DFT results

At the r²SCAN+U level, sodium uranate(V) (NaUO3) (space group #161) shows an unsigned on-site spin magnetic moment (U, w/ SOC) of 0.86 μB. According to DFT-HSE06, Hf4Mg3Zr2 (space group #2) (at 4 GPa) has a calculated E_gap of 0.0 eV. At the DFT-r2SCAN level, TbMgSn (space group I4/mmm) (remark: 4f levels left out) shows a calculated band gap in the presence of spin-orbit coupling of 0.00 eV. At the DFT-r2SCAN level, Sc3Te2 (space group #62) shows a bulk elastic modulus of 75 GPa. At the r²SCAN+rVV10 level, neptunium monobismuthide (NpBi) (space group #225) shows a lowest plasmon frequency of 10.67 eV, an absorptance averaged over the solar spectrum in the opaque limit of 60 %, a light transmittance τv of a 10 nm layer of 36 % and an interband ε2 averaged over 800–2500 nm of 13. According to DFT-HSE06, the (Nb_Hf–N_O) defect complex in monoclinic hafnium dioxide (space group #14) (remark: N_O–Nb_Hf(+6) may not be converged) has a (6+/5+) transition level above the valence band of 0.46 eV and a (6+/5+) transition level below the conduction band of 5.23 eV. At the r²SCAN + spin-orbit coupling level, negative charge carriers (e⁻) in orthorhombic osmium diboride (space group #59) (remark: The undoped crystal's own electrons and holes change the coefficient by 10 μV/K or more up to 10²¹ per cm³ at 300 K, up to 10²¹ at 600 K and up to 10²¹ at 900 K, and the second set's often at heavier doping and lower temperature too. Those values hang on the overlap, and on giving electrons and holes the same relaxation time. r2SCAN can close a real gap. HSE06 gives these bands no gap) shows an absolute Seebeck coefficient S(T = 900 K) at doping level N = 1e+18 cm⁻³ of -6 μV K⁻¹, an absolute Seebeck coefficient S(T = 900 K) at doping level N = 1e+19 cm⁻³ of -6 μV K⁻¹, an absolute Seebeck coefficient S(T = 900 K) at doping level N = 1e+20 cm⁻³ of -6 μV K⁻¹ and an absolute Seebeck coefficient S(T = 900 K) at doping level N = 1e+21 cm⁻³ of -7 μV K⁻¹. According to DFT-r2SCAN, BCsO11P2Zn4 (space group #11) has a shear modulus of 16.6 GPa, an elastic modulus of 44.8 GPa, a Poisson's ratio ν of 0.35, a density ρ of 3.82 g/cm3, a bulk modulus −V(∂P/∂V) of 43.5 GPa and a universal anisotropy index A^U of 4.3. At the PBEsol+DMFT level, V_O^0 (site 1 of 3) in iron(II) pyrophosphate (Fe2P2O7) (space group #12) (33-atom cell) shows a maximum PM-phase persistent d-shell moment of 3.891 μB and a largest instantaneous d-shell moment m_inst of 3.905 μB. According to rev-vdW-DF2, Sb2Zn (space group #14) (remark: doubtful: it includes the strain energy of another functional's geometry) has a formation enthalpy of 0.0 eV per atom. At the DFT-HSE06 level, I6Sn2V (space group #12) shows a calculated E_gap of 2.4 eV. At the rSCAN level, CoPdSi4 (space group #166) shows a DOS within ~0.4 eV of EF of 0.216 states/eV per atom.